Calculated properties

With r2SCAN+rVV10, we obtain for C7H4CuN4O3 (P-1) a 300 K effective density of valence-band states NV of 1.3e+20 cm^-3, a spacing between the uppermost valence band and the next one of like spin of 0.33 eV and a separation of the valence-band edges of the two spin channels of 0.05 eV.
Calculations on AgS2O7 (P-1) with r²SCAN yield a 300 K effective density of valence-band states NV of 2.6e+20 cm^-3, a spacing between the uppermost valence band and the next one of like spin of 0.41 eV and a separation of the valence-band edges of the two spin channels of 0.13 eV.
Calculations on Na2MgMnF6 (P21/c) with r2SCAN+U yield a 300 K effective density of valence-band states NV of 1.6e+21 cm^-3 and a spacing between the uppermost valence band and the next one of like spin of 0.00 eV.
With r2SCAN+U+rVV10, we obtain for KCaTiCl6 (C2/c) a 300 K effective density of valence-band states NV of 4.2e+20 cm^-3, a spacing between the uppermost valence band and the next one of like spin of 0.00 eV and a separation of the valence-band edges of the two spin channels of 1.82 eV.
With r²SCAN, we obtain for RbK2Gd(AsO4)2 (P-3m1) a 300 K effective density of valence-band states NV of 1.9e+20 cm^-3, a spacing between the uppermost valence band and the next one of like spin of 0.08 eV and a separation of the valence-band edges of the two spin channels of 0.07 eV.
Calculations on Eu2Nb2O7 (C2/m) with r²SCAN yield a 300 K effective density of valence-band states NV of 1.1e+21 cm^-3 and a spacing between the uppermost valence band and the next one of like spin of 0.00 eV.
With r2SCAN+U+rVV10, we obtain for CsPbMnCl6 (P1) a 300 K effective density of valence-band states NV of 2.5e+20 cm^-3, a spacing between the uppermost valence band and the next one of like spin of 0.39 eV and a separation of the valence-band edges of the two spin channels of 0.50 eV.
With r²SCAN, we obtain for CsAgIrF6 (C2) a 300 K effective density of valence-band states NV of 1.4e+21 cm^-3, a spacing between the uppermost valence band and the next one of like spin of 0.03 eV and a separation of the valence-band edges of the two spin channels of 0.22 eV.
Calculations on C28H20CuN6O8S2 (P-1) with r2SCAN+rVV10 yield a 300 K effective density of valence-band states NV of 4.6e+20 cm^-3, a spacing between the uppermost valence band and the next one of like spin of 0.06 eV and a separation of the valence-band edges of the two spin channels of 0.03 eV.
Calculations on LiCu2UCl8 (P-1) with r2SCAN+U yield a 300 K effective density of valence-band states NV of 2e+20 cm^-3, a spacing between the uppermost valence band and the next one of like spin of 0.06 eV and a separation of the valence-band edges of the two spin channels of 0.32 eV.
With r²SCAN, we obtain for TlNpMoO6 (P-31c) a 300 K effective density of valence-band states NV of 7e+20 cm^-3, a spacing between the uppermost valence band and the next one of like spin of 0.00 eV and a separation of the valence-band edges of the two spin channels of 0.82 eV.
With r²SCAN, we obtain for CsGd(SO4)2 (P-3) a 300 K effective density of valence-band states NV of 2.4e+21 cm^-3, a spacing between the uppermost valence band and the next one of like spin of 0.00 eV and a separation of the valence-band edges of the two spin channels of 0.00 eV.
With r²SCAN, we obtain for YTh3O8 (C2/m) a 300 K effective density of valence-band states NV of 1.7e+20 cm^-3, a spacing between the uppermost valence band and the next one of like spin of 0.12 eV and a separation of the valence-band edges of the two spin channels of 0.17 eV.
Calculations on Ba2GaNpO6 (Fm-3m) with r²SCAN yield a 300 K effective density of valence-band states NV of 6.7e+19 cm^-3, a spacing between the uppermost valence band and the next one of like spin of 0.81 eV and a separation of the valence-band edges of the two spin channels of 1.90 eV.
With r²SCAN, we obtain for LiGdCu2F8 (I222) a 300 K effective density of valence-band states NV of 7.6e+20 cm^-3, a spacing between the uppermost valence band and the next one of like spin of 0.01 eV and a separation of the valence-band edges of the two spin channels of 0.63 eV.
With r²SCAN, we obtain for TiCrFeGa (F-43m) a 300 K effective density of valence-band states NV of 1.3e+19 cm^-3, a spacing between the uppermost valence band and the next one of like spin of 0.00 eV and a separation of the valence-band edges of the two spin channels of 0.83 eV.